formula & symmetry & method & result \\
\hline
tetragonal CaRu2GeAs & I4mm & optB88-vdW & ΔEf -0.53 eV per atom \\
triclinic CsMnSn3O8 & P1 & r²SCAN+U & abs(CQ) for Mn 19.5 MHz; Mn NQR frequency ν_NQR (highest line) 5.28 MHz \\